Simulation summary

r2SCAN meta-GGA predicts that a H interstitial in In1 Mg3 N1 (space group #221) has a binding energy of one added H atom of -0.28 eV, a volume that one added H atom takes up of 0.9 Å³ and a change of the cell's net moment with one H atom added of 0.00 μB.